Simulation summary

r2SCAN+rVV10 with HSE06 band edges gives pyrochlore La2Sn2O7(100)/cubic CaO(100) a hole barrier from the film into the substrate of -0.702 eV and an electron barrier from the substrate into the film of -1.57 eV.